GaInCdSe4 in I-4
functional: MACE-MPA-0+D3(BJ) (machine-learned potential)
volume of the conventional unit cell: 378.6 Å³
number of atoms in the cell: 14